First-principles data

Within r²SCAN, orthorhombic ZrFe4Si2 (Pnnm, No. 58) is found to have an EFG Vzz (Zr) of -5.15 ×10²¹ V/m², an asymmetry parameter η of the Zr EFG tensor of 0.77, an absolute value of eQV_zz/h at the zirconium nucleus of 21.9 MHz, a Zr NQR frequency ν_NQR (highest line) of 6.03 MHz, an EFG Vzz (Si) of 1.06 ×10²¹ V/m² and an asymmetry parameter η of the Si EFG tensor of 0.72.
trigonal KTlRhF6 (P312, No. 149) was studied in r²SCAN, where its EFG Vzz (Rh) equals -0.68 ×10²¹ V/m², its asymmetry parameter η of the Rh EFG tensor equals 0.00, its EFG Vzz (F) equals 14.2 ×10²¹ V/m² and its asymmetry parameter η of the F EFG tensor equals 0.46.
Within r²SCAN+U, Ba2NiRuO6 (R-3m) is found to have an EFG Vzz (Ni) of -0.68 ×10²¹ V/m², an asymmetry parameter η of the Ni EFG tensor of 0.00, an absolute value of eQV_zz/h at the nickel nucleus of 2.68 MHz and a Ni NQR frequency ν_NQR (highest line) of 1.34 MHz.
orthorhombic SrFe2B6 (Immm, No. 71) was studied in r²SCAN, where its EFG Vzz (Sr) equals 7.70 ×10²¹ V/m², its asymmetry parameter η of the Sr EFG tensor equals 0.42, its absolute value of eQV_zz/h at the strontium nucleus equals 56.8 MHz, its Sr NQR frequency ν_NQR (highest line) equals 9.33 MHz, its EFG Vzz (Fe) equals -5.07 ×10²¹ V/m² and its asymmetry parameter η of the Fe EFG tensor equals 0.57.
Within r²SCAN+rVV10, orthorhombic Sr2ScP2 (Ibam, No. 72) is found to have an EFG Vzz (Sr) of -4.94 ×10²¹ V/m², an asymmetry parameter η of the Sr EFG tensor of 0.09, an absolute value of eQV_zz/h at the strontium nucleus of 36.4 MHz, a Sr NQR frequency ν_NQR (highest line) of 6.07 MHz, an EFG Vzz (Sc) of -3.91 ×10²¹ V/m² and an asymmetry parameter η of the Sc EFG tensor of 0.92.
rhombohedral Ti3Ta2Al2 (R-3m, No. 166) was studied in r²SCAN, where its EFG Vzz (Ta) equals -2.79 ×10²¹ V/m², its asymmetry parameter η of the Ta EFG tensor equals 0.00, its absolute value of eQV_zz/h at the tantalum nucleus equals 214 MHz, its Ta NQR frequency ν_NQR (highest line) equals 45.9 MHz, its EFG Vzz (Al) equals 0.54 ×10²¹ V/m² and its asymmetry parameter η of the Al EFG tensor equals 0.00.
monoclinic K2MoBr4Cl2 (C2/m, No. 12) was studied in r²SCAN+U+rVV10, where its EFG Vzz (Cl) equals 10.3 ×10²¹ V/m², its asymmetry parameter η of the Cl EFG tensor equals 0.61, its absolute value of eQV_zz/h at the chlorine nucleus equals 20.4 MHz and its Cl NQR frequency ν_NQR (highest line) equals 10.8 MHz.
Within r²SCAN+rVV10, cubic Cs2NaZrBr6 (Fm-3m, No. 225) is found to have an EFG Vzz (Br) of 12.9 ×10²¹ V/m², an asymmetry parameter η of the Br EFG tensor of 0.45, an absolute value of eQV_zz/h at the bromine nucleus of 96.1 MHz and a Br NQR frequency ν_NQR (highest line) of 49.6 MHz.
orthorhombic PdSeS (P212121, No. 19) was studied in r²SCAN+rVV10, where its EFG Vzz (Se) equals 40.1 ×10²¹ V/m², its asymmetry parameter η of the Se EFG tensor equals 0.41, its EFG Vzz (S) equals 17.1 ×10²¹ V/m², its asymmetry parameter η of the S EFG tensor equals 0.58, its absolute value of eQV_zz/h at the sulfur nucleus equals 28.8 MHz and its S NQR frequency ν_NQR (highest line) equals 15.2 MHz.
KBeH3 (P21/c) was studied in r²SCAN, where its EFG Vzz (K) equals -1.03 ×10²¹ V/m², its asymmetry parameter η of the K EFG tensor equals 0.50, its absolute value of eQV_zz/h at the potassium nucleus equals 1.50 MHz, its K NQR frequency ν_NQR (highest line) equals 0.780 MHz, its EFG Vzz (Be) equals 0.67 ×10²¹ V/m² and its asymmetry parameter η of the Be EFG tensor equals 0.49.
Within r²SCAN, tetragonal Sc2Ru5InSi2 (P4/mbm, No. 127) is found to have an EFG Vzz (Sc) of -2.35 ×10²¹ V/m², an asymmetry parameter η of the Sc EFG tensor of 0.53, an absolute value of eQV_zz/h at the scandium nucleus of 12.5 MHz, a Sc NQR frequency ν_NQR (highest line) of 2.61 MHz, an EFG Vzz (In) of 5.05 ×10²¹ V/m² and an asymmetry parameter η of the In EFG tensor of 0.00.
monoclinic K2CAsPO7 (P21/m, No. 11) was studied in r²SCAN, where its EFG Vzz (As) equals -26.8 ×10²¹ V/m², its asymmetry parameter η of the As EFG tensor equals 0.47, its absolute value of eQV_zz/h at the arsenic nucleus equals 202 MHz, its As NQR frequency ν_NQR (highest line) equals 105 MHz, its EFG Vzz (P) equals 5.03 ×10²¹ V/m² and its asymmetry parameter η of the P EFG tensor equals 0.78.
Within r²SCAN+U+rVV10, RbTlCuCl5 (C2/c) is found to have an EFG Vzz (Rb) of 4.94 ×10²¹ V/m², an asymmetry parameter η of the Rb EFG tensor of 0.11, an absolute value of eQV_zz/h at the rubidium nucleus of 16.0 MHz, a Rb NQR frequency ν_NQR (highest line) of 7.99 MHz, an EFG Vzz (Tl) of -3.20 ×10²¹ V/m² and an asymmetry parameter η of the Tl EFG tensor of 0.90.
MnCoAl2 (P4/mmm) was studied in r²SCAN, where its EFG Vzz (Mn) equals -0.80 ×10²¹ V/m², its asymmetry parameter η of the Mn EFG tensor equals 0.00, its absolute value of eQV_zz/h at the manganese nucleus equals 6.41 MHz, its Mn NQR frequency ν_NQR (highest line) equals 1.92 MHz, its EFG Vzz (Co) equals 3.49 ×10²¹ V/m² and its asymmetry parameter η of the Co EFG tensor equals 0.00.
Within r²SCAN, monoclinic KZnUN3 (P21/m, No. 11) is found to have an EFG Vzz (K) of -4.42 ×10²¹ V/m², an asymmetry parameter η of the K EFG tensor of 0.03, an absolute value of eQV_zz/h at the potassium nucleus of 6.44 MHz, a K NQR frequency ν_NQR (highest line) of 3.22 MHz, an EFG Vzz (Zn) of -10.0 ×10²¹ V/m² and an asymmetry parameter η of the Zn EFG tensor of 0.47.
hexagonal MgPdAu (P63/mmc, No. 194) was studied in r²SCAN, where its EFG Vzz (Mg) equals 1.28 ×10²¹ V/m², its asymmetry parameter η of the Mg EFG tensor equals 0.00, its absolute value of eQV_zz/h at the magnesium nucleus equals 6.16 MHz, its Mg NQR frequency ν_NQR (highest line) equals 1.85 MHz, its EFG Vzz (Pd) equals -5.71 ×10²¹ V/m² and its asymmetry parameter η of the Pd EFG tensor equals 0.00.